compound & symmetry & theory & remark & result \\
\hline
Pt2Co3Rh & Pmm2 & DFT-r2SCAN & - & volume of the unit cell 79.16 Å³; number of formula units Z 1 \\
GaSbO3 & Pcca & DFT-HSE06 & - & unit cell volume 269.6 Å³; number of atoms in the cell 20; volume per atom 13.48 Å³ \\
Cd3STe2 & Imm2 & r2SCAN+rVV10 & - & volume of the conventional unit cell (Z = 2) 373.1 Å³ \\
tetragonal cadmium diphosphide & - & RPBE & - & conventional cell volume 594.5 Å³; number of atoms in the cell 24 \\
ordered TaAs0.5P0.5 & Pc & DFT-PBEsol & - & unit-cell volume 130.3 Å³; number of atoms in the cell 8 \\
MnCrO4 (manganese chromate) & P-421m & r2SCAN+U & - & cell volume V (Z = 2) 112.1 Å³ \\
LaZn & Imma & PET-MAD-S 1.6 (machine-learned potential) & - & conventional cell volume 197.5 Å³; number of atoms in the cell 8 \\
CrRuGa & P3m1 & DFT-PBEsol & doubtful & unit cell volume 78.33 Å³; number of formula units Z 2 \\
HfTaSi2 & Pmmm & DFT-r2SCAN & - & unit-cell volume 65.70 Å³; number of atoms in the cell 4 \\
CdZnO2 & P3m1 & DFT-r2SCAN & - & unit cell volume 55.65 Å³; number of formula units Z 1; volume per atom 13.91 Å³ \\
CuRh2Te4 & C2/m & DFT-PBEsol & - & unit cell volume 301.8 Å³; number of atoms in the cell 14 \\
CrS2 (chromium disulfide) & Fd-3m & DFT (LDA) & - & volume of the unit cell (48 atoms) 760.3 Å³ \\
LiOsO3 (lithium osmate) & R-3c & DFT-r2SCAN & - & unit cell volume (hexagonal axes, 30 atoms) 296.1 Å³ \\
MnFe & Pmmn & DFT-r2SCAN & - & unit-cell volume 40.45 Å³; number of formula units Z 2; volume per atom 10.11 Å³ \\
KYO2 & P63/mmc & MACE-MPA-0 (machine-learned potential) & - & conventional cell volume 133.1 Å³; number of formula units Z 2 \\
HfMoGe & Pnma & SevenNet-l3i5 (machine-learned potential) & - & unit-cell volume 207.8 Å³; number of atoms in the cell 12; volume per atom 17.32 Å³ \\